GGA-PBEsol run on powellite (CaMoO4) finished: mean electron effective mass = 2.67 electron masses
r²SCAN run on monoclinic Ce2Te7O17Br2 [P2/c, No. 13] finished: formation energy = -1.60 eV per atom